Calculated properties

monoclinic LiGe2MoO6 in C2/c, No. 15 by r²SCAN+U -> avg. Bader vol. (Li) 3.3 Å3, avg. Bader vol. (Ge) 7.8 Å3, avg. Bader vol. (Mo) 12.2 Å3, avg. Bader vol. (O) 14.1 Å3
rhombohedral BaRhPt2Ga4 in R-3m, No. 166 by r2SCAN -> avg. Bader vol. (Ba) 28.5 Å3, avg. Bader vol. (Rh) 15.9 Å3, avg. Bader vol. (Pt) 23.7 Å3, avg. Bader vol. (Ga) 15.4 Å3
tetragonal ScNb4C4 in I4/m, No. 87 by r2SCAN -> avg. Bader vol. (Sc) 10.4 Å3, avg. Bader vol. (Nb) 13.5 Å3, avg. Bader vol. (C) 12.5 Å3
monoclinic SnIr3Te5 in P2/m, No. 10 by r2SCAN -> avg. Bader vol. (Sn) 21.4 Å3, avg. Bader vol. (Ir) 21.4 Å3, avg. Bader vol. (Te) 25.6 Å3
hexagonal Sc5MgZn3 in P6_3/mcm, No. 193 by r2SCAN -> avg. Bader vol. (Sc) 13.8 Å3, avg. Bader vol. (Mg) 9.4 Å3, avg. Bader vol. (Zn) 33.8 Å3
monoclinic VSe2 in P2_1/m, No. 11 by r²SCAN+rVV10 -> avg. Bader vol. (V) 9.7 Å3, avg. Bader vol. (Se) 26.3 Å3
tetragonal Sr4Ag2O in I4/mmm, No. 139 by r2SCAN -> avg. Bader vol. (Sr) 22.5 Å3, avg. Bader vol. (Ag) 50.6 Å3, avg. Bader vol. (O) 17.9 Å3
monoclinic PtIn3Ga in C2/m, No. 12 by r2SCAN -> avg. Bader vol. (Pt) 24.7 Å3, avg. Bader vol. (In) 23.5 Å3, avg. Bader vol. (Ga) 17.9 Å3
monoclinic Pb4O2SBr2 in C2/m, No. 12 by r²SCAN+rVV10 -> avg. Bader vol. (Pb) 25.0 Å3, avg. Bader vol. (O) 14.2 Å3, avg. Bader vol. (S) 27.5 Å3, avg. Bader vol. (Br) 35.5 Å3
hexagonal Y3CoAl3Sn2 in P-62m, No. 189 by r2SCAN -> avg. Bader vol. (Y) 16.4 Å3, avg. Bader vol. (Co) 23.9 Å3, avg. Bader vol. (Al) 16.1 Å3, avg. Bader vol. (Sn) 35.5 Å3
tetragonal SrCuF4 in I4_1/a, No. 88 by r²SCAN+U -> avg. Bader vol. (Sr) 15.9 Å3, avg. Bader vol. (Cu) 11.8 Å3, avg. Bader vol. (F) 14.7 Å3
monoclinic Y6Ge2C in P2_1/c, No. 14 by r2SCAN -> avg. Bader vol. (Y) 21.8 Å3, avg. Bader vol. (Ge) 38.2 Å3, avg. Bader vol. (C) 20.9 Å3